- ZnAl₂TeSe₃ (P1): r²SCAN+rVV10 shifted to the HSE06 gap refractive index at long wavelengths 2.49, electronic permittivity 6.18, refractive index at 589 nm 2.64, birefringence at long wavelengths 0.019, birefringence at 589 nm 0.030, Abbe number 13